1. nickel disulfide (NiS₂) in P2₁/c, No. 14: r²SCAN+rVV10 reflectance (450 nm) 34 %, reflectance (550 nm) 35 %, reflectance (633 nm) 36 %, reflectance (650 nm) 36 %
2. NbO2 in P21/c: r2SCAN meta-GGA mean electronic permittivity 10.70, mean static permittivity 28.6, mean polar phonon 62 meV, mean phonon 45 meV; vs observed: NbO2 (low-temperature phase (distorted rutile), I41/a): electronic permittivity = 7.2 (in the basal plane, 298 K, IR reflectance oscillator fit), static permittivity = 28 (in the basal plane, 298 K, IR reflectance oscillator fit)
3. MgSnN2 in I-42d, interstitial Sn: r²SCAN with HSE06 band edges (remark: further charges may be stable) transition level above valence band (+2/+1) 2.07 eV, transition level below conduction band (+2/+1) 0.11 eV
4. BaCuP in P213: r2SCAN meta-GGA field gradient Vzz (Ba) -2.43 ×10²¹ V/m², field gradient's asymmetry (Ba) 0.00, quadrupole coupling size (Ba) 13.8 MHz, highest NQR line (Ba) 6.92 MHz, field gradient Vzz (Cu) 11.5 ×10²¹ V/m², field gradient's asymmetry (Cu) 0.00
5. (111)-oriented beta-zirconium monosilicide surface in Cmcm, No. 63, outermost layer Si, subsurface Zr: r2SCAN meta-GGA surface energy 1.6 J/m2
6. CaMgPt₂Ga in I-4m2, No. 119: r2SCAN meta-GGA formation energy -0.9 eV/atom
7. C15 ZrCr2 in Fd-3m, +3% biaxial strain in the (111) plane: DFT (PBEsol) computed band gap 0.0 eV
8. Cd₅SeS₄ in R3m, No. 160: r²SCAN+rVV10 field gradient Vzz (Se) 4.23 ×10²¹ V/m², field gradient's asymmetry (Se) 0.00
9. ScInN₂ in C2/c, No. 15, neutral Li in an interstitial position (Liᵢ), 32 atoms/cell: DFT (PBEsol) computed widest gap near the Fermi level 1.733 eV, computed gap between filled and empty levels 0.000 eV
10. Pr3Si2S8Cl in C2/c: r2SCAN meta-GGA field gradient Vzz (Si) -0.86 ×10²¹ V/m², field gradient's asymmetry (Si) 0.10, field gradient Vzz (Cl) -6.11 ×10²¹ V/m², field gradient's asymmetry (Cl) 0.02, quadrupole coupling size (Cl) 12.1 MHz, highest NQR line (Cl) 6.04 MHz
11. Ca₂Ni₃Sn in R-3m, No. 166: r2SCAN meta-GGA permittivity at 633 nm (ε1) -6.2, permittivity at 633 nm (ε2) 10
12. NaInSiS₄ in Cmcm, No. 63: r²SCAN shifted to the HSE06 gap computed onset above band gap 0.62 eV, onset of direct absorption at 10 per μm 4.42 eV, direct absorption at 589 nm 0.00 per μm, efficiency of an ideal solar cell 0.5 μm thick by direct absorption 2.3 %